DFT results

## CdZn2 (P6/mmm, no. 191)
r²SCAN results
cell volume V (Z = 1): 52.08 Å³
volume per atom: 17.36 Å³

## MgTiNbB6 (P-6m2, no. 187)
r²SCAN results
unit cell volume: 80.82 Å³
number of atoms in the cell: 9
volume per atom: 8.980 Å³